At the r²SCAN level, orthorhombic Pt2PdMg3 (Cmmm, orthorhombic) shows an energy above hull of 6 meV/atom, a cohesive energy of 4.28 eV/atom, a states at Fermi level of 0.20 per eV per atom, an unenhanced Sommerfeld coefficient of 2.82 mJ/(mol K²), a density of 10.16 g/cm³ and a formation energy with spin-orbit coupling of -0.822 eV/atom.